formula & space group & case & theory & remark & result & lab value \\
\hline
Te & No. 148 & at T = 300 K & r²SCAN+rVV10 & - & median phonon group velocity (heat-carrying modes, minimum-κ direction) 0.81 km s⁻¹; median relaxation time τ of the heat carriers in the most thermally resistive direction 12 ps & - \\
Ba2Ag3GaGe4 & P-4m2 & - & r²SCAN & - & Ga 4p electron count per atom (filled states) 2.2; centre of gravity of the occupied Ga 4p states with respect to the Fermi energy -3.91 eV; Ge 4s electron count per atom (filled states) 1.6; centre of gravity of the occupied Ge 4s states with respect to the Fermi energy -8.19 eV; Ge 4p electron count per atom (filled states) 3.2; centre of gravity of the occupied Ge 4p states with respect to the Fermi energy -2.50 eV & - \\
Mg$_2$ZnHg$_3$Se$_3$Te$_3$ & No. 8 & - & PET-MAD-S 1.6 (machine-learned potential) & - & frequency of the lowest Γ-point optical mode (negative values denote imaginary frequencies) 26.94 cm-1 & - \\
Fe$_3$Se & No. 63 & - & r²SCAN & - & formation energy from the elements 0.1 eV/atom & - \\
SrLaMnSbO6 & Pc & - & r²SCAN+U & - & splitting between the top valence band and the next same-spin band 0.00 eV & - \\
Cu$_4$Se$_3$ & No. 227 & - & r²SCAN & - & Cu 3d electron count per atom (filled states) 9.7; centre of gravity of the occupied Cu 3d states with respect to the Fermi energy -2.25 eV; Se 4p electron count per atom (filled states) 4.9; centre of gravity of the occupied Se 4p states with respect to the Fermi energy -3.66 eV & - \\
C$_7$H$_5$Cl$_5$OTi & No. 2 & - & r²SCAN+rVV10 & - & EFG V$_{zz}$ (Ti) 1.69 ×10²¹ V/m²; asymmetry parameter η of the Ti EFG tensor 0.66; absolute value of eQV_zz/h at the titanium nucleus 10.1 MHz; Ti NQR frequency ν$_{NQR}$ (highest line) 2.06 MHz; EFG V$_{zz}$ (O) -13.3 ×10²¹ V/m²; asymmetry parameter η of the O EFG tensor 0.46 & - \\
MgCdZnSeS$_2$ & No. 5 & - & r²SCAN & - & mean interatomic distance between sulfur and its 4 nearest neighbouring atoms 2.443 angstrom; mean interatomic distance between selenium and its 4 nearest neighbouring atoms 2.566 angstrom & - \\
FrHgCmSe$_3$ & No. 63 & - & r²SCAN+rVV10 & - & formation energy from the elements -1.4 eV/atom & - \\
Y2NiZnSi2 & Pmm2 & - & r²SCAN & - & bulk modulus B$_0$ 101 GPa & - \\
TiO$_2$ & No. 87 & - & HSE & - & calculated E$_g$ (direct) 3.98 eV & TiO2 (anatase, I41/amd): smallest direct gap 3.5 eV \\
HoTi$_2$Ga$_4$ & No. 139 & - & r²SCAN & 4f moments left out & highest magnetic moment on any atom 0.75 μB; magnetic polarization J 0.00 T; magnitude of the spin polarisation of the Fermi-level density of states 0.00 %; magnetic energy difference ΔE = E$_{other}$ − E$_{FM}$ (lowest-energy other order) -13 meV per magnetic atom & - \\
PaGeO$_4$Cl & No. 12 & - & r²SCAN & - & conduction-band density-of-states effective mass 30 m₀; effective DOS N$_c$ (T = 300 K) 4.2e+21 cm⁻³; energy of the next conduction band above the lowest one 0.00 eV; hole effective mass m$_p$* 1.9 m₀; valence-band density-of-states effective mass 9.4 m₀; valence-band effective DOS at 300 K 7.2e+20 cm⁻³ & - \\
BaZnOSe & No. 63 & - & r²SCAN & - & rms atomic displacement of barium per Cartesian direction at 0 K 0.039 angstrom; rms atomic displacement of zinc per Cartesian direction at 0 K 0.043 angstrom; rms atomic displacement of oxygen per Cartesian direction at 0 K 0.070 angstrom; rms atomic displacement of selenium per Cartesian direction at 0 K 0.043 angstrom & - \\
La$_8$Rh$_2$Ir$_3$ & No. 12 & - & r²SCAN & - & D(E$_F$) with spin-orbit interaction 0.62 per eV per atom; E$_{coh}$ (SOC) 5.32 eV/atom & - \\
BiFe(SeO3)3 & P212121 & - & r²SCAN+U & - & magnetic moment per atom 0.0 μ_B/atom & - \\
AgAl$_3$As$_2$Te$_2$ & No. 115 & under biaxial strain of -1.6% in the (100) plane & PET-OMAD-S (machine-learned potential) & - & E$_{strain}$ 4.316 meV per atom; mean in-plane stress (negative in compression) -1.643 GPa & - \\
BaAl4O7 & Pnma & at 600 K & r²SCAN & - & cutoff frequency for 50% of the phonon heat transport in 100 nm grains 293 cm-1; cutoff frequency for 90% of the phonon heat transport in 100 nm grains 615 cm-1 & - \\
Sr$_3$Pd$_2$As$_3$ & No. 63 & (170) face & r²SCAN & - & surface energy γ 0.7 J m-2 & - \\
zinc-blende ZnSe & - & interstitial Se ($\mathrm{Se_{i}}$) diffusion, path: the easiest that leads in all three directions & r²SCAN on a learned potential's paths & - & migration energy for three-dimensional diffusion 0.08 eV & - \\
Li2ZnGeSe4 & Pc & at 300 K & r²SCAN & - & a-axis lattice thermal conductivity of a single 100 nm grain 2.5 W/m·K; lattice thermal conductivity κ$_L$ of an individual 100 nm crystallite along the b axis 2.2 W/m·K; c-axis lattice thermal conductivity of a single 100 nm grain 2.3 W/m·K & - \\
In$_{0.5625}$Al$_{0.4375}$As$_{0.4375}$P$_{0.5625}$/In$_{0.125}$Al$_{0.875}$As, coherently strained to (001)-oriented GaAs & - & - & HSE06 + SOC & - & electron barrier from the first layer into the second layer -0.088 eV; hole barrier from the first layer into the second layer 0.056 eV; calculated band gap E$_g$ of the first layer 1.901 eV; calculated band gap E$_g$ of the second layer 1.869 eV & - \\
TiNbIn & C2/m & - & r²SCAN & - & maximum ρλ over the transport axes 29.4 ×10⁻¹⁶ Ω m² & - \\
Te$_2$Se & No. 186 & - & r²SCAN+rVV10 & - & relaxation strain of the exfoliated layer -0.3 %; basal spacing of the crystal 6.37 angstrom; nearest atom-pair distance across the interlayer gap 3.72 angstrom & - \\